{"formula": "Ge₂Te₃", "sg": "#162", "case": "(101̄2) surface plane", "xc": "r2SCAN+D4", "surface energy [J/m2]": 0.24}